First-principles data

Task: estimate the r2SCAN meta-GGA result for AgCu₄Pt₃ (space group Pmmm) (remark: with spin-orbit coupling).
Answer: signed distance to the hull of all other phases (positive above) 85 meV atom⁻¹

Task: estimate the r2SCAN meta-GGA result for La3Ti2Ge2Si2N11 (space group P42bc).
Answer: signed distance to the hull of all other phases (positive above) 12 meV atom⁻¹

Q: What does r2SCAN meta-GGA give for AlSrO₂F (space group P1)?
A: The signed distance to the hull of all other phases (positive above) is 63 meV atom⁻¹ and the atomization energy per atom is 5.94 eV atom⁻¹.

Task: estimate the HSE06 hybrid DFT result for NbBiBa₂O₆ (space group R3̄) (remark: with spin-orbit coupling).
Answer: signed distance to the hull of all other phases (positive above) 54 meV atom⁻¹

Task: estimate the r²SCAN+U result for Fe₅B₄O₁₂ (space group P1̄).
Answer: signed distance to the hull of all other phases (positive above) 58 meV atom⁻¹

Q: What does r2SCAN meta-GGA give for BaPt3Ge2 (space group P6/mmm)?
A: The signed distance to the hull of all other phases (positive above) is 101 meV atom⁻¹ and the Fermi-level density of states is 0.51 per eV per atom.

Q: What does r2SCAN meta-GGA give for Zr4V3CrAs4 (space group Pm)?
A: The signed distance to the hull of all other phases (positive above) is 36 meV atom⁻¹ and the Fermi-level density of states is 0.25 per eV per atom.

Task: estimate the r²SCAN+rVV10 result for NH₄Cd₂F₅ (space group Pmmn).
Answer: signed distance to the hull of all other phases (positive above) 29 meV atom⁻¹